Computed values

Task: estimate the r2SCAN meta-GGA result for AlScCa$_{2}$Se$_{5}$ (Cmc2$_{1}$, orthorhombic).
Answer: electron Fröhlich coupling constant 1.92, polaron binding energy for electrons 53 meV, electron-polaron mass m$_{pol}$ 0.89 m_0, Fröhlich polaron coupling constant for holes 1.98, hole polaron stabilization energy 56 meV and polaronic hole mass 1.1 m_0

Q: What does r²SCAN+rVV10 and r²SCAN give for Cd$_4$Se$_3$S (Pmn2$_1$)?
A: The electron Fröhlich coupling constant is 0.421, the polaron binding energy for electrons is 12 meV, the electron-polaron mass m$_{pol}$ is 0.12 m_0, the Fröhlich polaron coupling constant for holes is 1.12 and the hole polaron stabilization energy is 32 meV.

Task: estimate the r²SCAN+rVV10 and r²SCAN result for Ba(PF$_6$)$_2$ (P1).
Answer: electron Fröhlich coupling constant 5.43, polaron binding energy for electrons 215 meV, Fröhlich polaron coupling constant for holes 30.7 and average LO phonon energy 36 meV

Q: What does r²SCAN+rVV10 and r²SCAN give for La$_3$NTe$_3$ (C2/m)?
A: The electron Fröhlich coupling constant is 1.57, the polaron binding energy for electrons is 37 meV, the electron-polaron mass m$_{pol}$ is 0.75 m_0, the Fröhlich polaron coupling constant for holes is 1.93, the hole polaron stabilization energy is 47 meV and the polaronic hole mass is 1.2 m_0.

Task: estimate the r2SCAN meta-GGA result for Zr$_3$Ni$_4$Bi$_2$Sb$_2$ (I$\bar{4}$2m).
Answer: electron Fröhlich coupling constant 0.155, polaron binding energy for electrons 4.6 meV, electron-polaron mass m$_{pol}$ 0.63 m_0, Fröhlich polaron coupling constant for holes 0.167, hole polaron stabilization energy 5.0 meV and polaronic hole mass 0.62 m_0

Q: What does r2SCAN meta-GGA give for Sr$_2$SnO$_4$ (Pbam)?
A: The electron Fröhlich coupling constant is 1.76, the polaron binding energy for electrons is 108 meV, the electron-polaron mass m$_{pol}$ is 0.53 m_0, the Fröhlich polaron coupling constant for holes is 6.60 and the average LO phonon energy is 60 meV.

Task: estimate the r2SCAN meta-GGA result for Sr$_2$ScInS$_5$ (Cmc2$_1$).
Answer: electron Fröhlich coupling constant 2.04, polaron binding energy for electrons 68 meV, electron-polaron mass m$_{pol}$ 0.96 m_0, Fröhlich polaron coupling constant for holes 2.45, hole polaron stabilization energy 84 meV and polaronic hole mass 1.7 m_0

Task: estimate the r²SCAN+rVV10 and r²SCAN result for K$_2$GeAs$_2$ (Ibam).
Answer: electron Fröhlich coupling constant 1.83, polaron binding energy for electrons 38 meV, electron-polaron mass m$_{pol}$ 1.6 m_0, Fröhlich polaron coupling constant for holes 2.00, hole polaron stabilization energy 41 meV and polaronic hole mass 1.7 m_0

Q: What does r²SCAN+rVV10 and r²SCAN give for rock-salt CsCl (Fm-3m)?
A: The electron Fröhlich coupling constant is 3.76, the polaron binding energy for electrons is 79 meV, the electron-polaron mass m$_{pol}$ is 0.96 m_0, the Fröhlich polaron coupling constant for holes is 10.6 and the average LO phonon energy is 20 meV.

Q: What does r2SCAN meta-GGA give for HfZr$_2$Ni$_4$Bi$_4$ (I$\bar{4}$2m)?
A: The electron Fröhlich coupling constant is 0.105, the polaron binding energy for electrons is 3.0 meV, the electron-polaron mass m$_{pol}$ is 0.32 m_0, the Fröhlich polaron coupling constant for holes is 0.162, the hole polaron stabilization energy is 4.6 meV and the polaronic hole mass is 0.69 m_0.

Q: What does r²SCAN+rVV10 and r²SCAN give for β-K$_2$Te$_2$ (P6$_3$/mmc)?
A: The electron Fröhlich coupling constant is 1.30, the polaron binding energy for electrons is 21 meV, the electron-polaron mass m$_{pol}$ is 0.51 m_0, the Fröhlich polaron coupling constant for holes is 1.94, the hole polaron stabilization energy is 31 meV and the polaronic hole mass is 1.6 m_0.

Task: estimate the r2SCAN meta-GGA result for AgSO$_3$ (P2$_1$/c).
Answer: electron Fröhlich coupling constant 4.93, polaron binding energy for electrons 163 meV and average LO phonon energy 30 meV